Simulation summary

* Ag₂CoY₃ (Cmmm): r²SCAN maximum sphere-projected spin moment 1.61 μ_B
* ordered Hf₀.₅Zr₀.₅O₂ (Pc), defect pair of Sr substituting for Hf and Ti substituting for Hf, ordered mixed crystal: HSE06 complex binding energy for EF at midgap (> 0 is attractive) 0.34 eV, complex binding energy for EF at the CBM (> 0 is attractive) -0.44 eV